DFT results

formula & symmetry & method & remark & result \\
\hline
TiReTe4 & Pmmn & rev-vdW-DF2 & - & cell volume 305.3 Å³; number of formula units Z 2; volume per atom 25.44 Å³ \\
CoCr$_2$O$_4$ (cobalt chromium oxide) & F$\bar{4}$3m, No. 216 & DFT (r2SCAN) & - & cell volume 579.8 Å³; number of atoms in the cell 56 \\
Cr$_2$Te$_3$ (chromium telluride) & P$\bar{3}$1c, No. 163 & DFT (r2SCAN) & - & cell volume 514.8 Å³; number of atoms in the cell 20 \\
Sc$_2$BeSi (scandium beryllium silicide) & P2$_1$/m, No. 11 & DFT (r2SCAN) & - & cell volume (8 atoms) 140.9 Å³ \\
Mo-Al compound MoAl$_2$ & P4/mmm, No. 123 & MACE-MPA-0 (machine-learned potential) & - & cell volume (Z = 1) 57.21 Å³ \\
Tl3Tb2DyTe6 & C2/m & r2SCAN+rVV10 & - & cell volume 817.7 Å³; number of atoms in the cell 24 \\
ordered Ge$_{0.5}$Sn$_{0.5}$O & P4mm, No. 99 & DFT-LDA & - & cell volume (4 atoms) 59.48 Å³; volume per atom 14.87 Å³ \\
Ti-Ga compound Ti$_4$Ga$_3$ & P6/mmm, No. 191 & DFT (PBEsol) & - & cell volume 106.8 Å³; number of atoms in the cell 7 \\
Co10Au2In3Bi & Pmmm & DFT (PBEsol) & - & cell volume (Z = 1) 217.6 Å³ \\
wurtzite InN & - & DFT (PBEsol) & - & cell volume (4 atoms) 62.11 Å³ \\
Ag$_2$ClBr & Amm2, No. 38 & DFT (PBE) & doubtful: it relaxed to a cell whose proportions differ from the given one's by over 8% & cell volume 190.9 Å³; number of formula units Z 2 \\
ZrSe2 & P-3m1 & PBE+D3(BJ) & - & cell volume (3 atoms) 72.96 Å³ \\
ordered TiGe$_{1.5}$Si$_{0.5}$ & Pmma, No. 51 & DFT (r2SCAN) & - & cell volume (12 atoms) 187.2 Å³ \\
hexagonal In$_2$Cu$_3$Co$_6$Pr & P6$_3$/mmc, no. 194 & DFT (PBE) & - & cell volume (24 atoms) 349.4 Å³; volume per atom 14.56 Å³ \\
La-Au-Cu-Pt compound La$_2$Au$_2$CuPt$_3$ & Cm, No. 8 & DFT (r2SCAN) & - & cell volume (16 atoms) 327.9 Å³ \\
fcc Ag & - & B3LYP & - & cell volume (4 atoms) 75.64 Å³; volume per atom 18.91 Å³ \\
Pd-Pt-Au compound Pd$_6$PtAu$_5$ & Immm, No. 71 & DFT (r2SCAN) & - & cell volume (Z = 2) 383.5 Å³ \\
zinc-blende AgI & - & GFN1-xTB (tight binding) & - & cell volume 287.7 Å³; number of formula units Z 4 \\
Co$_2$Au$_2$O$_5$ (cobalt gold oxide) & P$\bar{3}$m1, No. 164 & r2SCAN+U & - & cell volume 892.8 Å³; number of atoms in the cell 72; volume per atom 12.40 Å³ \\
Rb$_2$MgI$_2$Cl$_2$ & I4/mmm, No. 139 & DFT (r2SCAN) & - & cell volume (14 atoms) 557.4 Å³ \\
C$_{42}$H$_{30}$N$_2$O$_2$ & P$\bar{1}$, No. 2 & r2SCAN+rVV10 & - & cell volume (Z = 1) 710.6 Å³; volume per atom 9.350 Å³ \\
BiSb$_3$S$_3$ & R$\bar{3}$m, No. 166 & r2SCAN+D3(BJ) & - & cell volume (hexagonal axes, 42 atoms) 1133 Å³ \\
SrCoO6I & P312 & MS2 & - & cell volume (9 atoms) 119.2 Å³ \\
Sr-La compound SrLa & P$\bar{6}$m2, No. 187 & PET-MAD-S 1.6 (machine-learned potential) & - & cell volume (Z = 1) 85.15 Å³; volume per atom 42.57 Å³ \\